Computed values

Rb2Li2MgZnSe4 [C222] | AM05 | average electronic part of the relative permittivity 4.598 | long-wavelength index of refraction (isotropic average) 2.144
Sr2ThLi2Se5 [C2/m], in the unit cell of Sr2ThLi2S5 | DFT (PBEsol) (remark: doubtful) | average electronic part of the relative permittivity 7.024 | long-wavelength index of refraction (isotropic average) 2.650